DFT results

Q: What does r2SCAN meta-GGA give for NaYPd2As2 in P6_3/mmc, no. 194?
A: The cell volume V is 247.6 Å³, the number of atoms in the cell is 12 and the volume per atom is 20.63 Å³.

Task: estimate the CAM-B3LYP result for Li3TaNb2Co3Al3 in Cc, no. 9.
Answer: unit cell volume 629.7 Å³ and number of atoms in the cell 48

Task: estimate the DFT (PBE) result for Ag2NiO2 in R-3m, no. 166.
Answer: unit cell volume (hexagonal axes) 185.7 Å³ and number of formula units Z 3

Q: What does r2SCAN+rVV10 give for C6H2Br2Cl3NO in P2_1/c, no. 14?
A: The unit cell volume (Z = 4) is 1016 Å³.

Task: estimate the r2SCAN meta-GGA result for Sr2TlTaO6 in C2/m, no. 12.
Answer: volume of the conventional unit cell 282.0 Å³ and number of formula units Z 2

Q: What does MACE-MPA-0 (machine-learned potential) give for NaCl (sodium chloride)?
A: The volume of the unit cell is 186.5 Å³ and the number of formula units Z is 4.

Q: What does PET-OMAD-S+D3(BJ) (machine-learned potential) give for TiSnPtS6 in R3, no. 146 (remark: doubtful: it relaxed to a cell whose proportions differ from the given one's by over 8%)?
A: The cell volume V (hexagonal axes, 27 atoms) is 497.8 Å³.

Q: What does MS-B86bl give for BaYCu2Si2 in P-3m1?
A: The volume of the unit cell is 130.2 Å³ and the number of formula units Z is 1.

Task: estimate the r2SCAN meta-GGA result for Li4C4As in P21/m.
Answer: cell volume (18 atoms) 219.4 Å³ and volume per atom 12.19 Å³

Q: What does r2SCAN+D3(BJ)+SOC give for Cu2Hg2In2TeS5 in P1?
A: The cell volume is 284.4 Å³, the number of formula units Z is 1 and the volume per atom is 23.70 Å³.

Q: What does r2SCAN meta-GGA give for Cu4O3 in I4_1/amd, no. 141?
A: The unit cell volume is 331.6 Å³, the number of formula units Z is 4 and the volume per atom is 11.84 Å³.

Q: What does EAM (force field) give for CoCu7 in P-6m2, no. 187?
A: The unit-cell volume (8 atoms) is 105.1 Å³.

Q: What does r2SCAN+rVV10 give for In3Bi in I-42d, no. 122?
A: The unit cell volume is 454.2 Å³ and the number of formula units Z is 4.

Q: What does DFT-LDA give for cubic zirconia?
A: The volume of the conventional unit cell is 126.9 Å³, the number of formula units Z is 4 and the volume per atom is 10.57 Å³.

Q: What does DFT-LDA give for β-diniobium carbide?
A: The unit cell volume (9 atoms) is 121.9 Å³.

Q: What does r2SCAN meta-GGA give for Ba4PtTi3O12 in P3m1?
A: The conventional cell volume is 799.8 Å³ and the number of atoms in the cell is 60.

Task: estimate the BEEF-vdW result for Ta5W3N6 in C2/m, no. 12.
Answer: unit cell volume (28 atoms) 325.9 Å³

Task: estimate the DFT (PBEsol) result for cubic CuRh2O4.
Answer: volume of the unit cell (56 atoms) 607.9 Å³ and volume per atom 10.86 Å³

Task: estimate the r2SCAN+U result for LiBiMnF6 in P-31c, no. 163.
Answer: unit cell volume 241.9 Å³ and number of atoms in the cell 18

Task: estimate the SevenNet-0 (machine-learned potential) result for CoV2 in Fm-3m, no. 225.
Answer: volume of the unit cell (12 atoms) 170.3 Å³

Task: estimate the r2SCAN meta-GGA result for ScRhIrSi2 in I-4m2, no. 119.
Answer: cell volume V (10 atoms) 155.0 Å³

Q: What does r2SCAN meta-GGA give for CaPb2TeO6 in P2_1/c, no. 14?
A: The unit cell volume (20 atoms) is 290.8 Å³.

Task: estimate the DFT (PBE) result for Ba2SnTiO6 in P4mm, no. 99.
Answer: volume of the conventional unit cell (Z = 1) 140.9 Å³

Task: estimate the DFT (PBEsol) result for NbNO5 in P4/nmm, no. 129.
Answer: unit cell volume 148.3 Å³, number of atoms in the cell 14 and volume per atom 10.59 Å³